DFT results

PET-OMat-S (machine-learned potential) gives ordered In$_{0.75}$Ga$_{0.25}$Sb (space group P$\bar{4}$m2) a unit cell volume of 279.0 Å³ and a number of atoms in the cell of 8.
DFT (PBEsol) predicts that Sn$_{3}$S$_{2}$Se (space group Immm) has a unit cell volume of 294.9 Å³ and a number of formula units Z of 2.
r2SCAN meta-GGA predicts that Ti$_{2}$N$_{2}$Se (space group P$\bar{3}$m1) has a unit cell volume (Z = 1) of 64.20 Å³ and a volume per atom of 12.84 Å³.
DFT (PBE) predicts that TiBiSc2O6 (space group R3) has a unit cell volume (hexagonal axes, Z = 3) of 383.4 Å³.
PET-OMat-S (machine-learned potential) predicts that Sc$_{4}$S$_{3}$ (space group Cmmm) has a unit cell volume (14 atoms) of 269.7 Å³.
r2SCAN meta-GGA gives Ga$_{2}$GeS$_{4}$ (space group Cccm) a unit cell volume of 590.8 Å³ and a number of formula units Z of 4.
r2SCAN meta-GGA predicts that Pd$_{5}$Sb$_{2}$Te$_{2}$ (space group C2/m) has a unit cell volume (Z = 2) of 387.7 Å³.
r2SCAN meta-GGA gives GaSnPN$_{4}$ (space group I$\bar{4}$) a unit cell volume of 174.6 Å³ and a number of atoms in the cell of 14.